Within PET-OMAD-S (machine-learned potential), CuWNi2 (space group No. 123) is found to have a unit cell volume (4 atoms) of 47.82 Å³ and a volume per atom of 11.95 Å³.
InY3N (space group No. 221) was studied in AM05, where its unit-cell volume (Z = 1) equals 108.9 Å³.